Calculated properties

r²SCAN+rVV10 run on Cs18Br19 (P-1) finished: cell volume V (Z = 2) = 2879 Å³, volume per atom = 38.90 Å³
DFT-PBEsol run on Li2CaPd2 (I4/mmm) finished: cell volume V (10 atoms) = 180.5 Å³, volume per atom = 18.05 Å³
DFT-r2SCAN run on Cu4Sn3Bi (Pmm2) finished: cell volume V (Z = 1) = 154.8 Å³, volume per atom = 19.35 Å³
DFT-r2SCAN run on K2Se2 (P-62m) finished: cell volume V (12 atoms) = 417.4 Å³, volume per atom = 34.78 Å³
r²SCAN+rVV10 run on TaO2(NO3) (P-1) finished: cell volume V (Z = 4) = 333.5 Å³
DFT-r2SCAN run on TiMnCu (P4/nmm) finished: cell volume V = 86.10 Å³, number of atoms in the cell = 6
PET-OMat-S (machine-learned potential) run on Ni2SiGe (Pmc21) finished: cell volume V (8 atoms) = 103.1 Å³
PBE+U run on Cd2CrMnF10 (P21/c) finished: cell volume V = 415.0 Å³, number of atoms in the cell = 28, volume per atom = 14.82 Å³
PBEsol+D3(BJ) run on ZnSnO2 (P4mm) finished: cell volume V (Z = 1) = 61.99 Å³
DFT-r2SCAN run on Ca2Au3Ga (Pmm2) finished: cell volume V (Z = 1) = 133.6 Å³
DFT-r2SCAN run on CsAlC2S2O4 (P-1) finished: cell volume V = 176.9 Å³, number of atoms in the cell = 10
DFT-PBE run on Te-I finished: cell volume V = 105.0 Å³, number of atoms in the cell = 3, volume per atom = 35.00 Å³
r²SCAN+rVV10 run on SrCaPd (P21/m) finished: cell volume V = 202.8 Å³, number of atoms in the cell = 6, volume per atom = 33.80 Å³
DFT-r2SCAN run on gamma-Si3N4 finished: cell volume V = 462.0 Å³, number of atoms in the cell = 56, volume per atom = 8.250 Å³
DFT-PBEsol run on GaB3N2P2 (P3m1) finished: cell volume V (8 atoms) = 81.19 Å³
DFT-PBE run on YRu3B2 (P6/mmm) finished: cell volume V = 79.40 Å³, number of formula units Z = 1